DFT results

According to HISS, Mo2AuC (P63/mmc) has a unit-cell volume (Z = 2) of 109.0 Å³.
At the rVV10 level, monoclinic ordered GaTe0.25S0.75 (Cm) shows a unit-cell volume of 400.7 Å³ and a number of atoms in the cell of 16.
According to LDA, Sn (Pm-3m) has a unit-cell volume (1 atom) of 26.98 Å³.
At the LDA level, cubic AcSn3 (Pm-3m) shows a unit-cell volume of 110.8 Å³ and a number of atoms in the cell of 4.
According to r²SCAN+rVV10, monoclinic Br6CsNaRu (C2) has a unit-cell volume of 662.2 Å³ and a number of formula units Z of 2.
According to r2SCAN, orthorhombic Ba3Li4P4 (Immm) has a unit-cell volume of 497.9 Å³, a number of atoms in the cell of 22 and a volume per atom of 22.63 Å³.
At the r2SCAN level, wurtzite AlAs (P63mc) shows a unit-cell volume (4 atoms) of 91.48 Å³.
According to HSEsol, Sillén-type BaBiO2Br (Cmcm) has a unit-cell volume of 447.0 Å³, a number of atoms in the cell of 20 and a volume per atom of 22.35 Å³.
At the vdW-DF-cx level, hexagonal SeSr (P63/mmc) shows a unit-cell volume of 123.1 Å³, a number of atoms in the cell of 4 and a volume per atom of 30.77 Å³.
According to r2SCAN, monoclinic I6Sr2Zn (Pc) has a unit-cell volume of 743.8 Å³ and a number of atoms in the cell of 18.
According to rVV10, C5H4N2S2 (P21/m) has a unit-cell volume (26 atoms) of 307.8 Å³.
At the r²SCAN+rVV10 level, rhombohedral LiS2Tb (R-3m) shows a unit-cell volume (hexagonal axes, Z = 3) of 243.4 Å³.
At the optPBE-vdW level, orthorhombic ordered Ba0.5Sr0.5IrGe3 (Amm2) shows a unit-cell volume (20 atoms) of 430.8 Å³ and a volume per atom of 21.54 Å³.
At the PET-MAD-S 1.6 (machine-learned potential) level, tetragonal Br4F2Zn3 (I4/mmm) shows a unit-cell volume of 435.9 Å³ and a number of atoms in the cell of 18.
At the PET-OMAD-S+D3(BJ) (machine-learned potential) level, Ga4Se3S (P3m1) shows a unit-cell volume of 355.1 Å³ and a number of atoms in the cell of 16.
According to HSE06, rhombohedral LiLuSeTe (R3m) has a unit-cell volume (hexagonal axes, 12 atoms) of 299.3 Å³.
According to LAK, HfNiPb (F-43m) has a unit-cell volume (12 atoms) of 245.3 Å³.
At the GFN1-xTB (tight binding) level, InGaAlP3 (C222) shows a unit-cell volume (24 atoms) of 555.4 Å³.
At the HSE06 level, orthorhombic F8MgSrZn2 (Cmmm) shows a unit-cell volume of 317.5 Å³ and a number of atoms in the cell of 24.
At the r²SCAN+rVV10 level, La2MgN (Imma) shows a unit-cell volume of 441.9 Å³, a number of formula units Z of 4 and a volume per atom of 27.62 Å³.
According to r2SCAN, rhombohedral RhSc2Zn3 (R-3m) has a unit-cell volume (hexagonal axes) of 292.1 Å³, a number of atoms in the cell of 18 and a volume per atom of 16.23 Å³.
At the r2SCAN level, orthorhombic SSc4Se2Si (Fmmm) shows a unit-cell volume (32 atoms) of 632.7 Å³.
According to r²SCAN+rVV10, monoclinic Cs2O5Th2 (C2/m) has a unit-cell volume of 390.6 Å³ and a number of atoms in the cell of 18.
According to r2SCAN, monoclinic AuBGe2O6 (C2) has a unit-cell volume (Z = 4) of 526.8 Å³.
According to r2SCAN, CsNa2As4 (P4/mmm) has a unit-cell volume (Z = 1) of 174.2 Å³.
According to r²SCANh, MgZn2-type BaMg2 has a unit-cell volume (Z = 4) of 407.8 Å³.
According to PBE, PbS (R3) has a unit-cell volume (hexagonal axes, 54 atoms) of 2559 Å³.
According to MACE-MPA-0 (machine-learned potential), monoclinic LiO6Rb (C2/m) (remark: doubtful: it relaxed to a cell whose proportions differ from the given one's by over 8%) has a unit-cell volume of 256.1 Å³ and a number of formula units Z of 2.
At the HSE06 level, cubic FeNbO6PbSr (F-43m) (remark: not the ground state; doubtful: two programs disagree under PBEsol) shows a unit-cell volume of 504.1 Å³ and a number of formula units Z of 4.
At the PET-OMat-S (machine-learned potential) level, Ru3Cu2Al5 (P2/m) shows a unit-cell volume of 134.2 Å³ and a number of atoms in the cell of 10.
According to r2SCAN, tetragonal LaP4Ru4 (P4/mmm) has a unit-cell volume of 161.2 Å³ and a number of formula units Z of 1.
At the PBEsol level, trigonal Bi3Sb2Te (P-3m1) shows a unit-cell volume of 189.7 Å³ and a number of atoms in the cell of 6.